When TaGeSb (P4/nmm, no. 129) is calculated with DFT (PBEsol), the unit cell volume is 112.2 Å³, the number of formula units Z is 2 and the volume per atom is 18.70 Å³.

When SnSiC2 (Pmm2, no. 25) is calculated with rev-vdW-DF2, the unit cell volume is 59.47 Å³ and the number of formula units Z is 1.

When iron aluminum germanide (Fe5Al2Ge) (I4/mmm, no. 139) is calculated with r2SCAN meta-GGA, the unit cell volume is 200.2 Å³ and the number of formula units Z is 2.

When HfZrW2Si4 (Pmmm) is calculated with r²SCAN+SOC, the unit cell volume (8 atoms) is 126.5 Å³.

When Rb3Au8Sn6 intermetallic (C2/m, no. 12) is calculated with r2SCAN meta-GGA, the unit cell volume (34 atoms) is 948.3 Å³.

When TiTa2AgZnSn2Ge (P4) is calculated with r2SCAN meta-GGA, the unit cell volume (Z = 10) is 1475 Å³.

When AgB (R-3m) is calculated with PET-OMat-S (machine-learned potential), the unit cell volume (hexagonal axes, Z = 6) is 147.6 Å³ and the volume per atom is 12.30 Å³.

We ran DFT (PBE) on iridium nickel silicide (Ir3NiSi4) (R3, no. 146) and found that its unit cell volume (hexagonal axes, Z = 3) is 315.2 Å³.

When Cu2HgGeS2Te2 (C2, no. 5) is calculated with DFT (PBEsol), the unit cell volume is 375.2 Å³ and the number of atoms in the cell is 16.

When LaNi4Sn (Cmmm) is calculated with r2SCAN meta-GGA, the unit cell volume is 190.2 Å³, the number of formula units Z is 2 and the volume per atom is 15.85 Å³.

We ran DFT-LDA on In4Al2N3As3 (Cm, no. 8) and found that its unit cell volume (24 atoms) is 452.0 Å³ and its volume per atom is 18.83 Å³.

When KRbCdCl2Br2 (Cmcm, no. 63) is calculated with HSE06 hybrid DFT, the unit cell volume is 933.1 Å³, the number of atoms in the cell is 28 and the volume per atom is 33.32 Å³.

We ran DFT (PBE) on cubic Co3O4 and found that its unit cell volume (Z = 8) is 532.0 Å³.

When lanthanum scandium germanide (LaScGe) (I4/mmm, no. 139) is calculated with r2SCAN meta-GGA, the unit cell volume (12 atoms) is 312.8 Å³.

When ZnSnBi2 intermetallic (I-42d, no. 122) is calculated with DFT (PBEsol), the unit cell volume (16 atoms) is 546.0 Å³.

We ran DFT (PBE) on Dy2WOsB4 (Pmn21) and found that its unit cell volume (16 atoms) is 205.0 Å³.

We ran DFT (PBEsol) on tin zinc sulfide (SnZn6S7) (R3m, no. 160) and found that its unit cell volume (hexagonal axes) is 865.4 Å³ and its number of formula units Z is 3.

We ran r2SCAN meta-GGA on Pb2TmSbO6 (R-3, no. 148) and found that its unit cell volume (hexagonal axes) is 421.8 Å³ and its number of formula units Z is 3.

We ran r2SCAN meta-GGA on magnesium cadmium zinc sulfide (Mg2Cd2ZnS5) (Cm, no. 8) and found that its unit cell volume is 460.4 Å³, its number of formula units Z is 2 and its volume per atom is 23.02 Å³.

When D024 TiPd3 (P63/mmc) is calculated with r2SCAN meta-GGA, the unit cell volume is 236.2 Å³ and the number of formula units Z is 4.

When MoTeO6 (P-1, no. 2) is calculated with r2SCAN meta-GGA, the unit cell volume is 385.6 Å³, the number of formula units Z is 4 and the volume per atom is 12.05 Å³.

When Pb3ZnS3Te (Pm, no. 6) is calculated with HSE06 hybrid DFT, the unit cell volume (8 atoms) is 260.1 Å³.

When lonsdaleite (C) (P63/mmc, no. 194) is calculated with PBE+D3(BJ), the unit cell volume is 22.59 Å³, the number of atoms in the cell is 4 and the volume per atom is 5.648 Å³.

We ran DFT (PBEsol) on manganese ruthenium platinum nitride (Mn6RuPtN2) (P4/mmm, no. 123) (remark: doubtful) and found that its unit cell volume (10 atoms) is 109.6 Å³.